We ran r²SCAN on Zn2SiSe4 (I-42m) and found that its zz component of the Se electric-field-gradient tensor in its principal axis system is 22.7 ×10²¹ V/m² and its asymmetry parameter of the electric field gradient at Se is 0.86.